r2SCAN+U+rVV10 predicts that Rb<sub>2</sub>MnBr<sub>5</sub> (I4mm) has a magnetic moment per formula unit of 4.0 μB.

DFT (PBE) predicts that Pr<sub>2</sub>CN<sub>2</sub>O<sub>2</sub> (P-3m1) (remark: other calculations of this phase find no net moment) has a magnetic moment per formula unit of 4.00 μB.

r2SCAN meta-GGA predicts that LaZrAu<sub>2</sub>Ga<sub>2</sub> (P-6m2) has a magnetic moment per formula unit of 0.63 μB.

HSE06 hybrid DFT gives LiSiBO<sub>4</sub> (I-4) a magnetic moment per formula unit of 0.00 μB.

r2SCAN+rVV10 predicts that RuCa2Cl6 (C2/m) has a magnetic moment per formula unit of 0.00 μB.

r2SCAN+rVV10 gives CsSc<sub>2</sub>AsSe<sub>2</sub> (P6<sub>3</sub>/mmc) a magnetic moment per formula unit of 0.00 μB.

r2SCAN+rVV10 gives In<sub>3</sub>Bi (I-42d) a magnetic moment per formula unit of 0.00 μB.

r2SCAN meta-GGA predicts that MnCoFe<sub>4</sub>O<sub>8</sub> (F-43m) has a magnetic moment per formula unit of 11.98 μB.

r2SCAN meta-GGA gives MnNiP (P2<sub>1</sub>/m) a magnetic moment per formula unit of 0.00 μB.

r2SCAN+U gives NiAlO(AsO4) (Pnma) a magnetic moment per formula unit of 0.00 μB.

r2SCAN meta-GGA predicts that Cd<sub>2</sub>CoVO<sub>5</sub> (Cc) has a magnetic moment per formula unit of 0.00 μB.